Calculated properties

crystal & symmetry & functional & remark & highest-frequency Γ mode without LO–TO splitting [cm⁻¹] \\
\hline
Y2Ir2In & Immm & PET-OMAD-S (machine-learned potential) & without LO-TO splitting & 191 \\